| crystal | symmetry | functional | constant-volume heat capacity (Cv, 50 K) [J/(mol K)] | constant-volume heat capacity (Cv, 100 K) [J/(mol K)] | constant-volume heat capacity (Cv, 200 K) [J/(mol K)] | constant-volume heat capacity (Cv, 298 K) [J/(mol K)] | constant-volume heat capacity (Cv, 600 K) [J/(mol K)] | constant-volume heat capacity (Cv, 1000 K) [J/(mol K)] |
|---|---|---|---|---|---|---|---|---|
| Na4Cd2Si3O10 | C2/c | r²SCAN | 65 | 160 | 281 | 346 | 428 | 456 |
| C16H12MnN8 | C2/c | r2SCAN+rVV10 | 96 | 181 | 289 | 381 | 596 | 736 |
| half-Heusler HfCoAs | - | r²SCAN | 14.7 | 42.0 | 63.6 | 69.3 | 73.5 | 74.4 |
| Sr2CuRhO5 | Cmc21 | r²SCAN | 35.1 | 85.5 | 153.0 | 184.5 | 212.4 | 220.5 |
| Gd2W2O9 | P21/c | r²SCAN | 46 | 109 | 196 | 244 | 298 | 315 |
| Ba2YAuO6 | Fm-3m | r²SCAN | 49 | 110 | 174 | 205 | 236 | 244 |
| La3Si6N11 | P4bm | r²SCAN | 38 | 106 | 228 | 312 | 430 | 472 |
| La2TiVO6 | P21/c | r2SCAN+U | 32 | 85 | 163 | 200 | 235 | 244 |